Calculated properties

According to r2SCAN, K2Sn2BiAs (space group P21) has a cell volume of 428.3 Å³, a number of atoms in the cell of 12 and a volume per atom of 35.69 Å³.
At the PET-OMAD-S (machine-learned potential) level, LaAgIn2 (space group R3m) shows a unit cell volume (hexagonal axes) of 291.3 Å³, a number of atoms in the cell of 12 and a volume per atom of 24.27 Å³.
According to r2SCAN+rVV10, GeOsSe (space group Pmn21, #31) has a unit cell volume (Z = 2) of 103.9 Å³.
At the PBEsol level, Pd6SiGe2 (space group P-6) shows a cell volume of 130.7 Å³ and a number of formula units Z of 1.
At the PBE level, TiNb3Ru4 (space group Im-3m) shows a unit-cell volume of 250.7 Å³ and a number of formula units Z of 2.
According to optB88-vdW, RuCuAl4 (space group Cmmm) has a conventional cell volume (Z = 2) of 172.7 Å³.
At the TPSS level, C4Cr2SiZr (space group P3m1, #156) shows a unit-cell volume of 93.33 Å³ and a number of atoms in the cell of 8.
At the PBEsol level, Cd2AsAt (space group I-42d) shows a conventional cell volume of 543.9 Å³ and a number of formula units Z of 4.
According to PBEsol, aluminium sulphide (space group C2/c, #15) has a unit cell volume (20 atoms) of 352.5 Å³ and a volume per atom of 17.63 Å³.
At the PBEsol level, Bi2Na (space group Fd-3m, #227) shows a unit cell volume (Z = 8) of 804.3 Å³.
According to optPBE-vdW, B1 plutonium monoantimonide has a cell volume of 249.0 Å³ and a number of formula units Z of 4.
At the r2SCAN level, lithium borocarbide (space group P63/mmc, #194) shows a cell volume of 45.44 Å³ and a number of atoms in the cell of 6.
According to r2SCAN+rVV10, InLaTe (space group P4/nmm, #129) has a volume of the unit cell of 184.0 Å³ and a number of formula units Z of 2.
At the r2SCAN level, Hf2N3V (space group Immm, #71) shows a cell volume (Z = 2) of 132.5 Å³ and a volume per atom of 11.04 Å³.
At the r2SCAN+D3(BJ) level, AuK3SSe (space group R3c, #161) shows a unit cell volume (hexagonal axes, Z = 6) of 1163 Å³.
According to r2SCAN, Cu4ZnO3 (space group C2) has a unit-cell volume (Z = 4) of 402.6 Å³ and a volume per atom of 12.58 Å³.